| compound | symmetry | functional | unit cell volume (16 atoms) [Å³] |
|---|---|---|---|
| ScPdPtSn | F-43m | PET-MAD-S 1.6 (machine-learned potential) | 282.3 |